pseudowollastonite-type barium metagermanate [C2/c], Cl_O center, Wyck. 8f, x/a = 0.22, y/b = 0.41, z/c = 0.39
functional: r2SCAN with HSE06 band edges
transition level above valence band (+1/-1): 3.18 eV
transition level below conduction band (+1/-1): 2.24 eV

C-type yttrium(III) oxide, F_O-F_O
functional: hybrid DFT (HSE06)
transition level above valence band (+2/0): 4.70 eV
transition level below conduction band (+2/0): 0.96 eV
transition level above valence band (0/-1): 5.21 eV
transition level below conduction band (0/-1): 0.44 eV
transition level above valence band (-1/-2): 5.59 eV
transition level below conduction band (-1/-2): 0.07 eV

Sc4In2O9 [P-3c1], H_i center
functional: r2SCAN with HSE06 band edges
transition level above valence band (+1/-1): 3.98 eV
transition level below conduction band (+1/-1): 1.45 eV

wurtzite carborundum, P_C center
functional: DD-RSH-CAM
remark: further charges may be stable
transition level above valence band (+1/0): 3.39 eV
transition level below conduction band (+1/0): 0.05 eV
measured: SiC (4H, P63mc): defect level below the conduction band = 93 meV (for P, donor); SiC (6H, P63mc): defect level below the conduction band = 0.135 eV (for P, donor, deeper of two levels)

Zn3BeSe4 [I-42m], V_Be center
functional: r2SCAN with HSE06 band edges
transition level above valence band (-1/-2): 1.01 eV
transition level below conduction band (-1/-2): 1.97 eV

magnesium silicon diphosphide (MgSiP2) [Pna2_1], V_P center, crystallographic site 4a located at 0.1, 0.15, 0.4
functional: hybrid DFT (HSE06)
remark: further charges may be stable
transition level above valence band (+3/+2): 0.45 eV
transition level below conduction band (+3/+2): 2.10 eV
transition level above valence band (+2/+1): 0.53 eV
transition level below conduction band (+2/+1): 2.02 eV
transition level above valence band (+1/0): 1.14 eV
transition level below conduction band (+1/0): 1.40 eV

SrZnAsF [P4/nmm], Zn_Sr center
functional: hybrid DFT (HSE06)
transition level above valence band (0/-1): 0.93 eV
transition level below conduction band (0/-1): 0.57 eV
transition level above valence band (-1/-2): 1.15 eV
transition level below conduction band (-1/-2): 0.35 eV

monoclinic hafnium dioxide [P2_1/c], In_Hf-Sr_Hf
functional: DFT (r2SCAN)
remark: the host may rearrange around In_Hf–Sr_Hf(-1)
transition level above valence band (-1/-3): 0.86 eV

monocalcium gallate (CaGa2O4) [Pna2_1], Pr_Ca center, crystallographic site 4a located at 0.11, 0.0, 0
functional: r2SCAN with HSE06 band edges
remark: 4f levels left out
transition level above valence band (+1/0): 4.83 eV
transition level below conduction band (+1/0): 0.04 eV

Zn2Sn2As3P [C2], C_P center
functional: r2SCAN+rVV10 with HSE06 band edges
transition level above valence band (0/-1): 0.02 eV
transition level below conduction band (0/-1): 0.95 eV

SrAl4O7 [C2/c], Sm on Sr's site
functional: r2SCAN with HSE06 band edges
remark: further charges may be stable; 4f levels left out
transition level above valence band (+1/0): 4.99 eV
transition level below conduction band (+1/0): 0.56 eV

Pb3ZrTi2O9 [Pmm2], Tl_Pb center, at (x, y, z) = (0, 0.33, 0.0), Wyckoff 2g
functional: hybrid DFT (HSE06)
transition level above valence band (+1/-1): 0.72 eV
transition level below conduction band (+1/-1): 2.67 eV

CsSi(P2O7)F [P2_1], S_F center
functional: hybrid DFT (HSE06)
remark: further charges may be stable
transition level above valence band (+3/+1): 1.24 eV
transition level below conduction band (+3/+1): 6.03 eV
transition level above valence band (+1/0): 2.22 eV
transition level below conduction band (+1/0): 5.05 eV
transition level above valence band (0/-1): 3.82 eV
transition level below conduction band (0/-1): 3.45 eV

rubidium chloroplatinate (Rb2PtCl6) [Fm-3m], V_Pt center
functional: hybrid DFT (HSE06)
transition level above valence band (+2/+1): 0.62 eV
transition level below conduction band (+2/+1): 2.54 eV
transition level above valence band (+1/0): 1.23 eV
transition level below conduction band (+1/0): 1.92 eV
transition level above valence band (0/-1): 2.26 eV
transition level below conduction band (0/-1): 0.90 eV

antimony(III) sulfide (Sb2S3) [P-1], V_S center, 2i site at (0.28, 0.43, 0.61)
functional: r2SCAN+rVV10 with HSE06 band edges
remark: further charges may be stable; From another starting structure this defect rearranged the whole cell, so a lower form exists, its energies are upper limits, and its levels may be wrong
transition level above valence band (+2/0): 0.51 eV
transition level below conduction band (+2/0): 1.93 eV
transition level above valence band (0/-1): 2.25 eV
transition level below conduction band (0/-1): 0.19 eV
transition level above valence band (-1/-2): 2.28 eV
transition level below conduction band (-1/-2): 0.16 eV

h-BN [P63/mmc], C on B's site next to interstitial H
functional: PBE0
transition level above valence band (+2/0): 1.70 eV

rutile GeO2 [P42/mnm], F on O's site next to a vacancy of Ge
functional: DFT (r2SCAN)
remark: F_O–v_Ge can rearrange into a lower defect
transition level above valence band (-2/-3): 1.00 eV

chalcopyrite BeSiP2, V_Si center
functional: r2SCAN with HSE06 band edges
remark: further charges may be stable
transition level above valence band (+2/+1): 0.35 eV
transition level below conduction band (+2/+1): 1.53 eV
transition level above valence band (+1/0): 0.93 eV
transition level below conduction band (+1/0): 0.94 eV

orthorhombic calcium titanium trioxide, H_i center
functional: DD-RSH-CAM
remark: By its imaginary polar vibration the perfect crystal would distort at 0 K, and these numbers are for the undistorted form
transition level above valence band (+1/0): 4.94 eV
transition level below conduction band (+1/0): 0.00 eV

α-tin(II) selenide, Sn_Se center
functional: r2SCAN+rVV10 with HSE06 band edges
transition level above valence band (0/-1): 0.53 eV
transition level below conduction band (0/-1): 0.51 eV

KNaSmTaO5 [P4/nmm], V_K center
functional: hybrid DFT (HSE06)
remark: further charges may be stable; 4f levels left out
transition level above valence band (0/-1): 0.68 eV
transition level below conduction band (0/-1): 4.39 eV

ordered Mg0.4Cd0.6Se [I-4m2], Al_Mg center
functional: r2SCAN+rVV10 with HSE06 band edges
transition level above valence band (+1/0): 2.22 eV
transition level below conduction band (+1/0): 0.03 eV

amorphous Al0.5N0.5, Co_i center, site-to-site average
functional: hybrid DFT (HSE06)
remark: this method failed its lab check in oxides; a learned potential made the glass; often metastable
transition level above valence band (+3/+2): -0.18 eV
transition level below conduction band (+3/+2): 3.69 eV

M-yttrium orthoniobate, Fe_Nb center
functional: r2SCAN with HSE06 band edges
transition level above valence band (+1/0): 1.22 eV
transition level below conduction band (+1/0): 4.02 eV
transition level above valence band (0/-1): 2.05 eV
transition level below conduction band (0/-1): 3.19 eV
transition level above valence band (-1/-2): 2.10 eV
transition level below conduction band (-1/-2): 3.14 eV